DFT results

Crystal, Symmetry, Case, Theory, Volume [Å³/atom]
Li₅Si₃B₁₂, I-4m2, -, r2SCAN, 12
Tb2Dy3S6, C2/m, -, r2SCAN, 23
CoCuO₄, I4₁md, -, r2SCAN, 9
Ti₄CuC₂Sb, P-6m2, -, vdW-DF2, 15
TcAlSi, P4/nmm, -, r2SCAN, 13
HgPbS₂, P-4m2, at 2 GPa, PBEsol, 29
Na₂LiGaP₂, Cmce, -, r2SCAN, 19
KIrTe₂, R-3m, -, r2SCAN+rVV10, 28